First-principles data

formula  symmetry  method  result
tetragonal Cs4InBr5  No. 79  r2SCAN+rVV10  electric field gradient Vzz at Cs -3.02 ×10²¹ V/m²; asymmetry parameter η of the Cs EFG tensor 0.76; Cs quadrupolar coupling constant CQ (absolute value) 0.251 MHz; frequency of the uppermost Cs NQR line 0.050 MHz; electric field gradient Vzz at In -8.89 ×10²¹ V/m²; asymmetry parameter η of the In EFG tensor 0.00
tetragonal AgCd2GaS4  No. 121  r²SCAN  electric field gradient Vzz at Ag 6.32 ×10²¹ V/m²; asymmetry parameter η of the Ag EFG tensor 0.00; electric field gradient Vzz at Cd -0.23 ×10²¹ V/m²; asymmetry parameter η of the Cd EFG tensor 0.00; electric field gradient Vzz at Ga 0.08 ×10²¹ V/m²; asymmetry parameter η of the Ga EFG tensor 0.00
tetragonal La2CdO2S2  No. 137  r²SCAN  electric field gradient Vzz at La 8.64 ×10²¹ V/m²; asymmetry parameter η of the La EFG tensor 0.07; La quadrupolar coupling constant CQ (absolute value) 43.0 MHz; frequency of the uppermost La NQR line 9.22 MHz; electric field gradient Vzz at Cd -2.47 ×10²¹ V/m²; asymmetry parameter η of the Cd EFG tensor 0.00
monoclinic Co5Ru  No. 8  r²SCAN  electric field gradient Vzz at Ru 4.77 ×10²¹ V/m²; asymmetry parameter η of the Ru EFG tensor 0.34; Ru quadrupolar coupling constant CQ (absolute value) 53.0 MHz; frequency of the uppermost Ru NQR line 15.6 MHz
hexagonal RbPtP  No. 187  r2SCAN+rVV10  electric field gradient Vzz at Rb -9.74 ×10²¹ V/m²; asymmetry parameter η of the Rb EFG tensor 0.00; Rb quadrupolar coupling constant CQ (absolute value) 31.4 MHz; frequency of the uppermost Rb NQR line 15.7 MHz; electric field gradient Vzz at P 2.29 ×10²¹ V/m²; asymmetry parameter η of the P EFG tensor 0.00
monoclinic NaPbF5  No. 15  r²SCAN  electric field gradient Vzz at Na -0.89 ×10²¹ V/m²; asymmetry parameter η of the Na EFG tensor 0.06; Na quadrupolar coupling constant CQ (absolute value) 2.25 MHz; frequency of the uppermost Na NQR line 1.13 MHz; electric field gradient Vzz at Pb 39.1 ×10²¹ V/m²; asymmetry parameter η of the Pb EFG tensor 0.15
Cu(IO3)(OH)  Pnma  r2SCAN+rVV10  electric field gradient Vzz at Cu -12.1 ×10²¹ V/m²; asymmetry parameter η of the Cu EFG tensor 0.14; Cu quadrupolar coupling constant CQ (absolute value) 64.1 MHz; frequency of the uppermost Cu NQR line 32.2 MHz; electric field gradient Vzz at H 3.39 ×10²¹ V/m²; asymmetry parameter η of the H EFG tensor 0.06
NaZn(CO3)(OH)  Pc  r²SCAN  electric field gradient Vzz at C 2.94 ×10²¹ V/m²; asymmetry parameter η of the C EFG tensor 0.14
MgMo3S4  P-1  r²SCAN  electric field gradient Vzz at Mg -1.93 ×10²¹ V/m²; asymmetry parameter η of the Mg EFG tensor 0.67; Mg quadrupolar coupling constant CQ (absolute value) 9.28 MHz; frequency of the uppermost Mg NQR line 2.59 MHz
orthorhombic perovskite scandium chromite  -  r2SCAN+U  electric field gradient Vzz at Sc -4.77 ×10²¹ V/m²; asymmetry parameter η of the Sc EFG tensor 0.71; Sc quadrupolar coupling constant CQ (absolute value) 25.3 MHz; frequency of the uppermost Sc NQR line 5.14 MHz; electric field gradient Vzz at Cr 1.94 ×10²¹ V/m²; asymmetry parameter η of the Cr EFG tensor 0.70
rhombohedral Cu3Co3S8  No. 166  r²SCAN  electric field gradient Vzz at Co -2.35 ×10²¹ V/m²; asymmetry parameter η of the Co EFG tensor 0.53; Co quadrupolar coupling constant CQ (absolute value) 23.8 MHz; frequency of the uppermost Co NQR line 4.96 MHz
rhombohedral AgVCl6  No. 148  r²SCAN  electric field gradient Vzz at Cl 12.3 ×10²¹ V/m²; asymmetry parameter η of the Cl EFG tensor 0.32; Cl quadrupolar coupling constant CQ (absolute value) 24.4 MHz; frequency of the uppermost Cl NQR line 12.4 MHz
TlCuO  I-4m2  r²SCAN  electric field gradient Vzz at O -3.98 ×10²¹ V/m²; asymmetry parameter η of the O EFG tensor 0.08; O quadrupolar coupling constant CQ (absolute value) 2.46 MHz; frequency of the uppermost O NQR line 0.738 MHz
cubic Sr2FeZrO6  No. 225  r2SCAN+U  electric field gradient Vzz at Sr 0.00 ×10²¹ V/m²; electric field gradient Vzz at O 5.76 ×10²¹ V/m²; asymmetry parameter η of the O EFG tensor 0.01; O quadrupolar coupling constant CQ (absolute value) 3.57 MHz; frequency of the uppermost O NQR line 1.07 MHz
triclinic C14H28Al4B2Br14N4  No. 2  r2SCAN+rVV10  electric field gradient Vzz at B -2.29 ×10²¹ V/m²; asymmetry parameter η of the B EFG tensor 0.96; B quadrupolar coupling constant CQ (absolute value) 2.25 MHz; frequency of the uppermost B NQR line 1.28 MHz
monoclinic Y2Ru2Si2C  No. 12  r²SCAN  electric field gradient Vzz at Y -1.81 ×10²¹ V/m²; asymmetry parameter η of the Y EFG tensor 0.94; electric field gradient Vzz at Ru -2.90 ×10²¹ V/m²; asymmetry parameter η of the Ru EFG tensor 0.78; Ru quadrupolar coupling constant CQ (absolute value) 32.3 MHz; frequency of the uppermost Ru NQR line 8.84 MHz
tetragonal Tl5Se2Cl  No. 130  r2SCAN+rVV10  electric field gradient Vzz at Se -4.50 ×10²¹ V/m²; asymmetry parameter η of the Se EFG tensor 0.58; electric field gradient Vzz at Cl -0.24 ×10²¹ V/m²; asymmetry parameter η of the Cl EFG tensor 0.00; Cl quadrupolar coupling constant CQ (absolute value) 0.480 MHz; frequency of the uppermost Cl NQR line 0.240 MHz
monoclinic TiS2Cl2  No. 12  r2SCAN+rVV10  electric field gradient Vzz at Ti 1.81 ×10²¹ V/m²; asymmetry parameter η of the Ti EFG tensor 0.56; Ti quadrupolar coupling constant CQ (absolute value) 10.8 MHz; frequency of the uppermost Ti NQR line 2.24 MHz; electric field gradient Vzz at Cl 8.51 ×10²¹ V/m²; asymmetry parameter η of the Cl EFG tensor 0.95
trirutile-type manganese antimonate  -  r2SCAN+U  electric field gradient Vzz at Mn 2.42 ×10²¹ V/m²; asymmetry parameter η of the Mn EFG tensor 0.55; Mn quadrupolar coupling constant CQ (absolute value) 19.3 MHz; frequency of the uppermost Mn NQR line 5.51 MHz; electric field gradient Vzz at Sb -3.73 ×10²¹ V/m²; asymmetry parameter η of the Sb EFG tensor 0.23
tetragonal Ba7AgSb2O2  No. 139  r2SCAN+rVV10  electric field gradient Vzz at O 3.00 ×10²¹ V/m²; asymmetry parameter η of the O EFG tensor 0.18; O quadrupolar coupling constant CQ (absolute value) 1.86 MHz; frequency of the uppermost O NQR line 0.553 MHz
tetragonal SrLa3Co8P8  No. 123  r²SCAN  electric field gradient Vzz at Sr -2.77 ×10²¹ V/m²; asymmetry parameter η of the Sr EFG tensor 0.00; Sr quadrupolar coupling constant CQ (absolute value) 20.4 MHz; frequency of the uppermost Sr NQR line 3.40 MHz
tetragonal BaMg2ZnGe  No. 107  r²SCAN  electric field gradient Vzz at Ge 5.06 ×10²¹ V/m²; asymmetry parameter η of the Ge EFG tensor 0.00; Ge quadrupolar coupling constant CQ (absolute value) 24.0 MHz; frequency of the uppermost Ge NQR line 4.00 MHz
Pb3Bi2Te6  R-3m  r2SCAN+rVV10  electric field gradient Vzz at Bi 0.165 ×10²¹ V/m²; asymmetry parameter η of the Bi EFG tensor 0.00; Bi quadrupolar coupling constant CQ (absolute value) 1.69 MHz; frequency of the uppermost Bi NQR line 0.281 MHz
Sr2AgGa  P21/m  r²SCAN  electric field gradient Vzz at Ag -15.2 ×10²¹ V/m²; asymmetry parameter η of the Ag EFG tensor 0.25; electric field gradient Vzz at Ga 3.65 ×10²¹ V/m²; asymmetry parameter η of the Ga EFG tensor 0.22; Ga quadrupolar coupling constant CQ (absolute value) 15.1 MHz; frequency of the uppermost Ga NQR line 7.61 MHz
Pa2O2Se2S  R-3m  r2SCAN+rVV10  electric field gradient Vzz at O -2.80 ×10²¹ V/m²; asymmetry parameter η of the O EFG tensor 0.00; O quadrupolar coupling constant CQ (absolute value) 1.73 MHz; frequency of the uppermost O NQR line 0.519 MHz; electric field gradient Vzz at Se 8.60 ×10²¹ V/m²; asymmetry parameter η of the Se EFG tensor 0.00
triclinic copper(II) hexafluorotitanate  No. 2  r2SCAN+U  electric field gradient Vzz at Cu 30.9 ×10²¹ V/m²; asymmetry parameter η of the Cu EFG tensor 0.02; Cu quadrupolar coupling constant CQ (absolute value) 164 MHz; frequency of the uppermost Cu NQR line 82.1 MHz; electric field gradient Vzz at Ti 3.58 ×10²¹ V/m²; asymmetry parameter η of the Ti EFG tensor 0.10
SrNbO2N  Ima2  r²SCAN  electric field gradient Vzz at Sr -1.79 ×10²¹ V/m²; asymmetry parameter η of the Sr EFG tensor 0.78; Sr quadrupolar coupling constant CQ (absolute value) 13.2 MHz; frequency of the uppermost Sr NQR line 2.09 MHz; electric field gradient Vzz at Nb 7.39 ×10²¹ V/m²; asymmetry parameter η of the Nb EFG tensor 0.01
monoclinic Ag2Sc2NpS6  No. 12  r²SCAN  electric field gradient Vzz at Ag -9.65 ×10²¹ V/m²; asymmetry parameter η of the Ag EFG tensor 0.51; electric field gradient Vzz at Sc 1.02 ×10²¹ V/m²; asymmetry parameter η of the Sc EFG tensor 0.34; Sc quadrupolar coupling constant CQ (absolute value) 5.41 MHz; frequency of the uppermost Sc NQR line 1.15 MHz
rhombohedral Cs4BeSb2  No. 166  r2SCAN+rVV10  electric field gradient Vzz at Be -1.04 ×10²¹ V/m²; asymmetry parameter η of the Be EFG tensor 0.00; Be quadrupolar coupling constant CQ (absolute value) 1.33 MHz; frequency of the uppermost Be NQR line 0.667 MHz; electric field gradient Vzz at Sb -3.83 ×10²¹ V/m²; asymmetry parameter η of the Sb EFG tensor 0.00
orthorhombic Ag3TiF8  No. 21  r²SCAN  electric field gradient Vzz at Ti 3.45 ×10²¹ V/m²; asymmetry parameter η of the Ti EFG tensor 0.45; Ti quadrupolar coupling constant CQ (absolute value) 20.6 MHz; frequency of the uppermost Ti NQR line 4.33 MHz
tetragonal EuPdCuP2  No. 119  r²SCAN  electric field gradient Vzz at Eu -1.76 ×10²¹ V/m²; asymmetry parameter η of the Eu EFG tensor 0.00; Eu quadrupolar coupling constant CQ (absolute value) 38.4 MHz; frequency of the uppermost Eu NQR line 11.5 MHz; electric field gradient Vzz at Cu 0.31 ×10²¹ V/m²; asymmetry parameter η of the Cu EFG tensor 0.00
Tl4Pu3ZrS8  R-3m  r2SCAN+rVV10  electric field gradient Vzz at Zr -0.71 ×10²¹ V/m²; asymmetry parameter η of the Zr EFG tensor 0.00; Zr quadrupolar coupling constant CQ (absolute value) 3.03 MHz; frequency of the uppermost Zr NQR line 0.910 MHz